DFT results

compound & method & remark & result \\
\hline
amorphous Al62Y21Hf17 oxide & r²SCAN with HSE06's shift & a learned potential made the glass & calculated Tauc optical gap 5.769 eV; refractive index (633 nm) 1.824 \\
amorphous Si$_{0.84}$Al$_{0.16}$O$_{x}$N$_{y}$ (N/(N+O) = 0.62) & r²SCAN with HSE06's shift & a learned potential made the glass & calculated Tauc optical gap 5.117 eV; refractive index (633 nm) 1.838 \\
amorphous Hf55Zr34Sr11 oxide & r²SCAN with HSE06's shift & a learned potential made the glass & calculated Tauc optical gap 5.22 eV; refractive index (633 nm) 2.096 \\
amorphous Si65B35 oxynitride with 38% N & r²SCAN with HSE06's shift & a learned potential made the glass & calculated Tauc optical gap 5.396 eV; refractive index (633 nm) 1.675 \\
amorphous Sb$_{42}$Se$_{35}$Te$_{23}$ & r²SCAN with HSE06's shift & a learned potential made the glass; this method failed a lab check: Tauc gap, between like materials & calculated Tauc optical gap 0.909 eV \\
amorphous Al$_{0.53}$La$_{0.47}$O$_{1.5}$ & r²SCAN with HSE06's shift & a learned potential made the glass & calculated Tauc optical gap 5.777 eV; refractive index (633 nm) 1.868 \\
amorphous Si50Mg32B18 oxynitride with 6% N & r²SCAN with HSE06's shift & a learned potential made the glass & calculated Tauc optical gap 6.164 eV; refractive index (633 nm) 1.569 \\
amorphous Si50Al33Y17 oxynitride with 30% N & r²SCAN with HSE06's shift & a learned potential made the glass & calculated Tauc optical gap 5.07 eV; refractive index (633 nm) 1.796 \\
amorphous Hf55Al25Si13Ti7 oxide & r²SCAN with HSE06's shift & a learned potential made the glass & calculated Tauc optical gap 4.445 eV; refractive index (633 nm) 1.949 \\
amorphous Si$_{0.82}$Al$_{0.11}$B$_{0.07}$O$_{x}$N$_{y}$ (N/(N+O) = 0.8) & r²SCAN with HSE06's shift & a learned potential made the glass & calculated Tauc optical gap 4.490 eV; refractive index (633 nm) 1.963 \\
amorphous Si$_{0.58}$Mg$_{0.42}$O$_{1.58}$ & r²SCAN with HSE06's shift & a learned potential made the glass & calculated Tauc optical gap 5.879 eV; refractive index (633 nm) 1.568 \\
amorphous Ge$_{16}$Sb$_{48}$Te$_{36}$ & r²SCAN with HSE06's shift & a learned potential made the glass; this method failed a lab check: Tauc gap, between like materials & calculated Tauc optical gap 0.426 eV \\
amorphous Ge$_{5}$Se$_{15}$Te$_{80}$ & r²SCAN with HSE06's shift & a learned potential made the glass; this method failed a lab check: Tauc gap, between like materials & calculated Tauc optical gap 0.595 eV \\
amorphous As$_{0.5}$Te$_{0.5}$ & r²SCAN with HSE06's shift & a learned potential made the glass; this method failed a lab check: Tauc gap, between like materials & calculated Tauc optical gap 0.650 eV \\
amorphous B$_{0.66}$Al$_{0.24}$Ba$_{0.1}$O$_{1.45}$ & r²SCAN with HSE06's shift & a learned potential made the glass & calculated Tauc optical gap 6.927 eV; refractive index (633 nm) 1.561 \\
amorphous Hf55Ti45 oxide & r²SCAN with HSE06's shift & a learned potential made the glass & calculated Tauc optical gap 4.239 eV; refractive index (633 nm) 2.229 \\
amorphous Si$_{0.5}$Zn$_{0.26}$Al$_{0.24}$O$_{1.62}$ & r²SCAN with HSE06's shift & a learned potential made the glass & calculated Tauc optical gap 4.662 eV; refractive index (633 nm) 1.622 \\
amorphous Si88Y12 oxide & r²SCAN with HSE06's shift & a learned potential made the glass & calculated Tauc optical gap 6.690 eV; refractive index (633 nm) 1.523 \\
amorphous Ta$_{0.56}$Hf$_{0.17}$Al$_{0.15}$Zr$_{0.12}$O$_{2.205}$ & r²SCAN with HSE06's shift & a learned potential made the glass & calculated Tauc optical gap 4.844 eV; refractive index (633 nm) 2.048 \\
amorphous As$_{12}$Ge$_{8}$S$_{80}$ & r²SCAN with HSE06's shift & a learned potential made the glass; this method failed a lab check: Tauc gap, between like materials & calculated Tauc optical gap 2.361 eV \\
amorphous Hf$_{0.6}$Ba$_{0.27}$Zr$_{0.07}$Si$_{0.06}$O$_{1.73}$ & r²SCAN with HSE06's shift & a learned potential made the glass & calculated Tauc optical gap 5.427 eV; refractive index (633 nm) 1.940 \\
amorphous Bi$_{0.39}$Zr$_{0.24}$Ba$_{0.1}$Te$_{0.27}$O$_{1.705}$ & r²SCAN with HSE06's shift & a learned potential made the glass & calculated Tauc optical gap 3.625 eV; refractive index (633 nm) 2.121 \\
amorphous Hf$_{0.17}$W$_{0.09}$Te$_{0.74}$O$_{2.09}$ & r²SCAN with HSE06's shift & a learned potential made the glass & calculated Tauc optical gap 3.60 eV; refractive index (633 nm) 2.142 \\
amorphous Mg39Al37Hf24 oxide & r²SCAN with HSE06's shift & a learned potential made the glass & calculated Tauc optical gap 5.570 eV; refractive index (633 nm) 1.802 \\
amorphous Ti$_{0.59}$Pb$_{0.41}$O$_{1.59}$ & r²SCAN with HSE06's shift & a learned potential made the glass & calculated Tauc optical gap 3.561 eV; refractive index (633 nm) 2.393 \\
amorphous Al$_{0.84}$Nb$_{0.16}$O$_{1.66}$ & r²SCAN with HSE06's shift & a learned potential made the glass & calculated Tauc optical gap 4.55 eV; refractive index (633 nm) 1.822 \\
amorphous Zr$_{0.32}$Ta$_{0.27}$Al$_{0.26}$Hf$_{0.15}$O$_{2.005}$ & r²SCAN with HSE06's shift & a learned potential made the glass & calculated Tauc optical gap 4.830 eV; refractive index (633 nm) 2.063 \\
amorphous Al$_{0.55}$Si$_{0.45}$O$_{x}$N$_{y}$ (N/(N+O) = 0.3) & r²SCAN with HSE06's shift & a learned potential made the glass & calculated Tauc optical gap 5.38 eV; refractive index (633 nm) 1.746 \\
amorphous Si$_{0.52}$Ge$_{0.33}$Sr$_{0.15}$O$_{1.85}$ & r²SCAN with HSE06's shift & a learned potential made the glass & calculated Tauc optical gap 5.387 eV; refractive index (633 nm) 1.570 \\
amorphous Ta$_{0.84}$Hf$_{0.16}$O$_{2.42}$ & r²SCAN with HSE06's shift & a learned potential made the glass & calculated Tauc optical gap 4.651 eV; refractive index (633 nm) 2.121 \\
amorphous Al$_{0.68}$B$_{0.32}$O$_{1.5}$ & r²SCAN with HSE06's shift & a learned potential made the glass & calculated Tauc optical gap 6.25 eV; refractive index (633 nm) 1.617 \\
amorphous Hf$_{0.62}$Ti$_{0.38}$O$_{2}$ & r²SCAN with HSE06's shift & a learned potential made the glass & calculated Tauc optical gap 4.338 eV; refractive index (633 nm) 2.187 \\